Computed values

| Formula | Space group | Functional | Sommerfeld coefficient γ in r2SCAN [mJ/(mol K²)] |
|---|---|---|---|
| Sc₆BeTe₂ | No. 189 | r2SCAN with the coupling to phonons | 24.17 |